Computed values

[vdW-DF2] MoWAl [Cmcm]: cell volume (12 atoms) = 197.7 Å³, volume per atom = 16.48 Å³
[SevenNet-0 (machine-learned potential)] BaTiF6 (barium fluorotitanate) [R-3m]: cell volume (hexagonal axes) = 362.0 Å³, number of formula units Z = 3